cubic perovskite potassium magnesium fluoride, at a temperature of 600 K by r2SCAN → lattice thermal conductivity κ_L 3.5 W m-1 K-1, lattice thermal conductivity κ_l in the absence of isotopic disorder 3.5 W m-1 K-1, κ_L at 100 nm grain size 3.2 W m-1 K-1, lattice thermal diffusivity 1.1 mm²/s, isochoric heat capacity Cv 3.15 MJ/(m³ K), heat-capacity-weighted anharmonic linewidth (% of frequency) 6.0
C12H14N2O3S (P-1) by r²SCAN+rVV10 → m*_h (12° off [01−1]) 15 mₑ
Au2CaLa (Fm-3m) by r2SCAN → bare conduction-electron plasma energy E_p 5.15 eV, energy of the lowest plasmon mode 10.92 eV, Q_LSP (−ε′/ε″) at 633 nm 0.98, solar absorptance α_s (opaque) 38 %, light transmittance τ_v of a 10 nm layer 55 %, mean imaginary dielectric constant ε₂ due to interband transitions at wavelengths of 800 to 2500 nm 25
FePt5 (P4/mmm) by r2SCAN → d(log moment)/d(log volume) 1.82, bulk modulus B 248 GPa
Rb2S7SrU2 (I4/mmm) by r²SCAN+rVV10 shifted to the HSE06 gap → calculated onset energy in excess of the band gap E_g 0.20 eV, photon energy hν at the 10 per micron onset of direct absorption 2.37 eV, direct absorption coefficient at 589 nm 0.81 per μm, limiting efficiency of a 0.5-micrometre-thick solar cell based on the direct absorption spectrum 19.4 %
CuF2O2Sr2 (I4/mmm) by r²SCAN+U → E_hull 47 meV atom⁻¹, theoretical density 5.17 g/cc
CuMgVO4 (Cmcm), Pr on Cu's site, in the growth that favours it most by r²SCAN with HSE06 band edges (remark: further charges may be stable) → formation energy in the +2 charge state with the Fermi level at the valence band maximum 1.44 eV, formation energy in the +1 charge state with the Fermi level at the valence band maximum 2.67 eV, formation energy in the 0 charge state with the Fermi level at the valence band maximum 4.50 eV
Ba2PtS3 (Immm) by r²SCAN+rVV10 → n(Ba 5p) per atom summed over filled states 6.0, band center ε_5p − E_F of occupied Ba states -12.15 eV, n(Pt 5d) per atom summed over filled states 8.8, band center ε_5d − E_F of occupied Pt states -2.64 eV, n(S 3p) per atom summed over filled states 5.1, band center ε_3p − E_F of occupied S states -2.27 eV
FNpO4P (Pnma) by r²SCAN+U → n(O 2p) per atom summed over filled states 4.9, centre of gravity of the occupied O 2p states with respect to the top of the valence band -3.23 eV, n(F 2p) per atom summed over filled states 5.5, centre of gravity of the occupied F 2p states with respect to the top of the valence band -3.79 eV
sodalite-type Mg4N12P6S, magnesium monovacancy by r²SCAN with HSE06 band edges → number of unpaired electrons (q = -1) 1, number of unpaired electrons (q = -2) 0.00
chlorine monofluoride (ClF) (P21/c), P = 3 GPa by rVV10 → lowest q = 0 optical phonon frequency ν_opt (minus sign if imaginary) 73.99 cm⁻¹
Ge4Ni2SrY (Amm2) by r2SCAN → ε_2 at 0.5 eV excluding the intraband (Drude) term 49, ε_2 at 0.75 eV excluding the intraband (Drude) term 31, ε_2 at 1 eV excluding the intraband (Drude) term 22, ε_2 at 1.25 eV excluding the intraband (Drude) term 16, ε_2 at 1.5 eV excluding the intraband (Drude) term 13, ε_2 at 2 eV excluding the intraband (Drude) term 13
In2O7Tc2 (Fd-3m) by r2SCAN → magnetic moment 0.00 Bohr magnetons per atom
1T-HfS2 (P-3m1), Ta on Hf's site, in the growth that favours it most by r²SCAN+rVV10 with HSE06 band edges → formation energy in the +1 charge state with the Fermi level at the valence band maximum -0.65 eV, formation energy in the 0 charge state with the Fermi level at the valence band maximum 0.54 eV, formation energy in the -1 charge state with the Fermi level at the valence band maximum 2.51 eV
PmTbIn2Te4 (P2/m) by r²SCAN+rVV10 → n(Pm 5d) per atom summed over filled states 2.0, n(Tb 5d) per atom summed over filled states 1.9, n(In 5s) per atom summed over filled states 1.9, band center ε_5s − E_F of occupied In states -4.32 eV, n(In 5p) per atom summed over filled states 1.1, n(Te 5s) per atom summed over filled states 1.7
Br2CsIn (R-3m) by PBEsol (remark: without LO-TO splitting) → highest optical phonon frequency at Γ 89 cm⁻¹